CsBiBe2Br8 (R-3) by r²SCAN+rVV10 => E<sub>hull</sub> 26 meV atom⁻¹, cohesion energy 3.10 eV/atom, density 4.59 g/cm³, formation energy with SOC -1.157 eV/atom
monoclinic UCa2Cs3S6 (C2/m) by r²SCAN+rVV10 => mean Bader charge on cesium atoms 0.79 e, mean Bader charge on calcium atoms 1.53 e, mean Bader charge on uranium atoms 2.21 e, mean Bader charge on sulfur atoms -1.27 e
amorphous Ni57W43 by r2SCAN (remark: a learned potential made the glass) => density 14.479 g/cm³, mean coordination number ⟨r⟩ 12.308, mean bond length 2.629 Å, formation energy E<sub>f</sub> 0.184 eV/atom
rhombohedral BaLi<sub>4</sub>As<sub>2</sub> (R-3m) by HSE06 => electron effective mass 0.41 m_e
rhombohedral ordered In<sub>0.4</sub>Ga<sub>0.6</sub>As<sub>0.6</sub>P<sub>0.4</sub> (R3m) by HSE06 => calculated bandgap energy 0.81 eV
RbBi4S6 (Cmcm) by r²SCAN+rVV10 => plasma energy 2.63 eV, r.m.s. Fermi speed 6.61 ×10⁵ m/s, product of electrical resistivity ρ and carrier mean free path λ 51.7 ×10⁻¹⁶ Ω m², minimum plasma frequency 0.65 eV, maximum plasma frequency 4.23 eV, resistivity × MFP along the best axis 20.8 ×10⁻¹⁶ Ω m²
tetragonal ZrIr<sub>5</sub>Al<sub>4</sub> (P4/mmm) by r2SCAN => R at λ = 450 nm 43 %, R at λ = 550 nm 47 %, R at λ = 633 nm 48 %, R at λ = 650 nm 48 %
monoclinic ordered ScPtGa<sub>0.5</sub>Al<sub>1.5</sub> (Cm) by r2SCAN => total DOS at the Fermi energy calculated with SOC 0.38 per eV per atom
rhombohedral K<sub>3</sub>CePa<sub>3</sub>Se<sub>8</sub> (R-3m) by r²SCAN+rVV10 => Ce magnetic moment 1.05 Bohr magnetons, Pa magnetic moment 1.26 Bohr magnetons
hexagonal Ti<sub>4</sub>C<sub>2</sub>AsSe (P-6m2) by r2SCAN => B<sub>0</sub> 177 GPa
KBaHI2 (P4/nmm) by r²SCAN+rVV10 shifted to the HSE06 gap => refractive index in the long-wavelength limit 1.90, electronic dielectric constant 3.60, n(589 nm) 1.95, static electronic birefringence 0.012, refractive-index anisotropy at 589 nm 0.012, Abbe coefficient 24
tetragonal SrY<sub>2</sub>InO (P4/mmm) by r2SCAN => electron occupation of the 2p subshell per oxygen atom 5.0, centroid of the occupied O 2p PDOS (E<sub>F</sub> = 0) -6.02 eV
rhombohedral BaZn<sub>3</sub>V<sub>2</sub>O<sub>8</sub>(OH)<sub>2</sub> (R-3m), H vacancy by r²SCAN with HSE06 band edges (remark: further charges may be stable; By its imaginary polar vibration the perfect crystal would distort at 0 K, and these numbers are for the undistorted form) => unpaired-electron count n<sub>unp</sub> at a net charge of 0 1, unpaired-electron count n<sub>unp</sub> at a net charge of -1 0.00
rhombohedral VGa<sub>12</sub>Al<sub>6</sub> (R-3) by r2SCAN => imaginary dielectric function ε<sub>2</sub> (interband only) at 3 eV 19, imaginary dielectric function ε<sub>2</sub> (interband only) at 5 eV 4.4
monoclinic ZnZrNb<sub>2</sub>O<sub>8</sub> (P2), Zn-site Li, in the growth that favours it most by r²SCAN with HSE06 band edges => formation energy at the VBM for charge state +2 0.71 eV, formation energy at the VBM for charge state 0 1.82 eV, formation energy at the VBM for charge state -1 2.76 eV
monoclinic Mg<sub>4</sub>MnS<sub>5</sub> (C2/m) by r²SCAN shifted to the HSE06 gap => refractive index in the long-wavelength limit 2.25, electronic dielectric constant 5.07, n(589 nm) 2.32, static electronic birefringence 0.005, refractive-index anisotropy at 589 nm 0.006, Abbe coefficient 24
rhombohedral Sc<sub>2</sub>PbSnO<sub>6</sub> (R-3) by PBEsol => B<sub>0</sub> 133 GPa
vuagnatite (CaAlSiO<sub>4</sub>(OH)) by r2SCAN => modulus of elasticity in shear 92.9 GPa, tensile modulus 230 GPa, ν 0.24, density 3.43 g/cm³, hydrostatic bulk modulus 144 GPa, universal anisotropic index 0.15 [experimental value: density 3.42 g/cm³ (vuagnatite, calculated from X-ray cell)]
trigonal PbLiCsF6 (P312) by SevenNet-l3i5 (machine-learned potential) => isotropic shear modulus μ (Hill approximation) 9.45 GPa, modulus of elasticity (Hill average) 24.58 GPa, C<sub>11</sub> 38.05 GPa, C<sub>12</sub> 17.58 GPa, C<sub>13</sub> 12.33 GPa, C<sub>33</sub> 28.30 GPa
tetragonal AcOBr (P4/nmm), n-type carriers by HSE06+SOC => S (900 K, doping 1e+18 cm⁻³) -548 μV/K, S (900 K, doping 1e+19 cm⁻³) -351 μV/K, S (900 K, doping 1e+20 cm⁻³) -168 μV/K
Al(110)/BaSi<sub>2</sub>O<sub>5</sub>(100) stack by r²SCAN+rVV10 (remark: this method failed a lab check: work of separation) => W<sub>sep</sub> 0.464 J/m²
orthorhombic GeSe (Cmcm) by r²SCAN+rVV10 => exfoliation energy per unit area 28.0 meV Å⁻², E<sub>exfol</sub>/atom 113 meV atom⁻¹, ionization potential (IP) of the isolated layer 4.44 eV, single-layer electron affinity 3.43 eV, out-of-plane distance between a layer's outermost nuclei 2.61 Å
trigonal BiInTeO<sub>6</sub> (P-31c) by HSE06 => calculated E<sub>g</sub> (direct) 3.68 eV, calculated band gap with SOC 2.92 eV, calculated smallest direct gap including spin–orbit coupling (SOC) 3.24 eV
BaCa2Y6O12 (P-6), electrons by HSE06+SOC => S (900 K, doping 1e+18 cm⁻³) -646 μV/K, S (900 K, doping 1e+19 cm⁻³) -448 μV/K, S (900 K, doping 1e+20 cm⁻³) -248 μV/K, S (900 K, doping 1e+21 cm⁻³) -39 μV/K